Calculated properties

PtRuZr₂Sb₂ (I4̄2d) by r2SCAN + SOC (remark: The undoped crystal's own electrons and holes change the coefficient by 10 μV/K or more up to 10¹⁸ per cm³ at 900 K, and the second set's often at heavier doping and lower temperature too. Those values hang on the gap, and on giving electrons and holes the same relaxation time. HSE06 gives these bands a gap of 1.59 eV) => intrinsic Seebeck coefficient at 600 K 167 uV/K, intrinsic Seebeck coefficient at 900 K 104 uV/K
InCu₃Ba₂Ge₄ (P4̄m2) by DFT-r2SCAN => shortest Cu–Ge distance 2.54 Å, shortest In–Ge distance 2.72 Å, shortest Ba–Ge distance 3.36 Å
CsHSeO4 (P21/c) by DFT-r2SCAN => electronic part of the relative permittivity (εel) 2.43, ionic contribution to the dielectric constant 3.32, index of refraction 1.56, refractive index anisotropy (Δn) 0.043, below-gap reflectance 0.048, electronic contribution to the polarizability 9.54 Å³ per formula unit
UPbF₆ (Fm3̄m) by r2SCAN+U => U magnetic moment 1.67 μ_B
Cr₂WV₃ (P4/mmm) by DFT-r2SCAN => unscreened Drude plasma frequency ħω_p 5.30 eV, smallest eigenvalue of the unscreened plasma frequency tensor 3.33 eV, position of the lowest plasmon resonance 11.72 eV, solar absorptivity of the opaque material 39 %, T_vis of a 10 nm film 14 %, hyperbolic spectral bandwidth Δ(ħω) 0.00 eV
InCu₂Bi₂O₄S₂ (I4/mmm) by r2SCAN+rVV10 => Re(ε) at 633 nm 7.0, imaginary part of the dielectric constant at a wavelength of 633 nm 1.2
CaGa2Te4 (Cccm), at 300 K by r2SCAN+rVV10 => κph ∥ a 2.3 W/(m·K), LTC along the b-axis 1.1 W/(m·K), lattice thermal conductivity κl in the c direction 1.1 W/(m·K)
GdCd₄O₁₀B₃ (Cm) by DFT-r2SCAN => shortest B–O distance 1.37 Å, shortest Cd–O distance 2.25 Å, shortest Gd–O distance 2.25 Å
Rb2CdPu3O12 (P1) by DFT-r2SCAN => density of states effective mass for electrons 5.3 m₀, CB effective density of states at 300 K 3e+20 cm⁻³, energy of the next same-spin conduction band above the lowest conduction band 0.16 eV, absolute energy difference between the majority- and minority-spin conduction band edges 0.08 eV, mh 22 m₀, hole DOS effective mass 8.9 m₀
AlZnRh₂ (Pmma) by DFT-r2SCAN => calculated electronic band gap 0.00 eV
orthorhombic CaZrO₃(100) contacted by hexagonal Zr₅Ge₃(101̄0) by r2SCAN+rVV10 with HSE06 band edges (remark: this method failed a lab check: a barrier's change between two metals on one substrate) => Schottky barrier height for electrons 1.06 eV, Schottky barrier height for holes 4.58 eV
Sc6Cu5Zn (Cmmm) by DFT-r2SCAN => average DOS within approximately ±0.4 eV of the Fermi level 0.703 states/eV per atom
Ni (Fm-3m), +1% biaxial strain in the (110) plane by PBEsol+DMFT => largest long-lived d-shell local moment in the paramagnetic state 0.316 μ_B, maximum equal-time d-shell moment 1.040 μ_B, m*/m_band 2.252
trigonal CaMg₂Sb₂(0001) with a fcc Al(111) overlayer by r2SCAN+rVV10 (remark: this method failed a lab check: work of separation) => work of interfacial separation 0.809 J/m^2
UKSe₃ (Pnma) by r2SCAN+rVV10 => volume per atom 29.9 Å3/atom
HgHf₂N (P6₃/mmc) by DFT-r2SCAN => calculated electronic band gap 0.00 eV